[r²SCAN] Ca2LaTaN4 in Pmn21, No. 31, calculated at 600 K: frequency below which heat is carried (50%) = 49 cm-1, frequency below which heat is carried (90%) = 161 cm-1